Computed values

Compound & Space group & Theory & Result \\
\hline
Ge$_{2}$ON$_{2}$ & Cmc2$_{1}$, orthorhombic & r²SCAN & unit cell volume (Z = 4) 277.4 Å³ \\
Ga$_{2}$NP & P$\bar{3}$m1, trigonal & rVV10 & unit cell volume (Z = 1) 56.31 Å³ \\
MnP$_{2}$O$_{6}$ (manganese(II) metaphosphate) & I4$_{1}$22, tetragonal & GGA-PBE & unit cell volume 1088 Å³; number of atoms in the cell 36 \\
FeCo & Pmm2, orthorhombic & rSCAN & unit cell volume 90.15 Å³; number of formula units Z 4 \\